Formula	Symmetry	Method	Result
MgRhZn4	Pmma, orthorhombic	r2SCAN	resistivity times mean free path along worst axis 15.3 ×10⁻¹⁶ Ω m²
Fe9ZnGe2	I4/mmm	r2SCAN	resistivity times mean free path along worst axis 14.5 ×10⁻¹⁶ Ω m²; spin polarisation of current 71 %
Pt2CuSn	I4/mmm, tetragonal	r2SCAN	resistivity times mean free path along worst axis 15.6 ×10⁻¹⁶ Ω m²
Sr2CoRhO6	C2/m	r2SCAN+U	resistivity times mean free path along worst axis 47.9 ×10⁻¹⁶ Ω m²; spin polarisation of current -100 %
MnFe3	I4/mmm, tetragonal	r2SCAN	resistivity times mean free path along worst axis 21.4 ×10⁻¹⁶ Ω m²; spin polarisation of current 23 %
MnFeN2	I-42d, tetragonal	r2SCAN	resistivity times mean free path along worst axis 30.4 ×10⁻¹⁶ Ω m²; spin polarisation of current -100 %
YAg2Zn9	R-3m	r2SCAN	resistivity times mean free path along worst axis 27.8 ×10⁻¹⁶ Ω m²
Sr2Sn3Ge	Imm2, orthorhombic	r2SCAN	resistivity times mean free path along worst axis 29.5 ×10⁻¹⁶ Ω m²
BiSb9	Cm	r2SCAN+rVV10	resistivity times mean free path along worst axis 129 ×10⁻¹⁶ Ω m²
Ag2InGeS4	I-4	r2SCAN	resistivity times mean free path along worst axis 74.5 ×10⁻¹⁶ Ω m²
PaCoGeH	P-6m2, hexagonal	r2SCAN	resistivity times mean free path along worst axis 43.1 ×10⁻¹⁶ Ω m²
HfPd4Zn2Ga	P4/mmm	r2SCAN	resistivity times mean free path along worst axis 16.1 ×10⁻¹⁶ Ω m²
CeCuSn	P63mc, hexagonal	r2SCAN	resistivity times mean free path along worst axis 686 ×10⁻¹⁶ Ω m²
Ca6In5Ge	Cmmm, orthorhombic	r2SCAN	resistivity times mean free path along worst axis 21.0 ×10⁻¹⁶ Ω m²
V4MoCr3	Pmmm	r2SCAN	resistivity times mean free path along worst axis 11.6 ×10⁻¹⁶ Ω m²; spin polarisation of current -7 %
Y12ZrIn3	P4/mmm	r2SCAN	resistivity times mean free path along worst axis 40.2 ×10⁻¹⁶ Ω m²; spin polarisation of current 42 %
CaMg14Sn	Amm2	r2SCAN	resistivity times mean free path along worst axis 19.4 ×10⁻¹⁶ Ω m²
Pd4PtIn	Cmmm	r2SCAN	resistivity times mean free path along worst axis 12.5 ×10⁻¹⁶ Ω m²
TaCo2B2	I4/mmm, tetragonal	r2SCAN	resistivity times mean free path along worst axis 11.4 ×10⁻¹⁶ Ω m²
LaPd2SnBi	P4/nmm, tetragonal	r2SCAN	resistivity times mean free path along worst axis 25.3 ×10⁻¹⁶ Ω m²
Dy2Cu2In	P4/mbm	r2SCAN	resistivity times mean free path along worst axis 18.4 ×10⁻¹⁶ Ω m²
Ti2CoIr2CuIn2	P-4m2	r2SCAN	resistivity times mean free path along worst axis 15.2 ×10⁻¹⁶ Ω m²
YNi2GaSi	P4/nmm, tetragonal	r2SCAN	resistivity times mean free path along worst axis 19.5 ×10⁻¹⁶ Ω m²
Ba6Au2P	Pnnm	r2SCAN	resistivity times mean free path along worst axis 67.8 ×10⁻¹⁶ Ω m²
Y2ScIn3	P4/mmm, tetragonal	r2SCAN	resistivity times mean free path along worst axis 33.5 ×10⁻¹⁶ Ω m²
NiZn8	I4/mmm, tetragonal	r2SCAN	resistivity times mean free path along worst axis 11.0 ×10⁻¹⁶ Ω m²
Y6Sb3PSe2	C2/m, monoclinic	r2SCAN+rVV10	resistivity times mean free path along worst axis 27.2 ×10⁻¹⁶ Ω m²
Ta2Nb4C3P3	C2/c, monoclinic	r2SCAN	resistivity times mean free path along worst axis 14.2 ×10⁻¹⁶ Ω m²
ZrCrPt6	P4/mmm, tetragonal	r2SCAN	resistivity times mean free path along worst axis 33.1 ×10⁻¹⁶ Ω m²
Ca3Zn8Al3	Immm, orthorhombic	r2SCAN	resistivity times mean free path along worst axis 23.1 ×10⁻¹⁶ Ω m²
Mg2Pt9Au	P4/mmm, tetragonal	r2SCAN	resistivity times mean free path along worst axis 12.5 ×10⁻¹⁶ Ω m²
Y2SnSi2	P4/mbm, tetragonal	r2SCAN	resistivity times mean free path along worst axis 22.2 ×10⁻¹⁶ Ω m²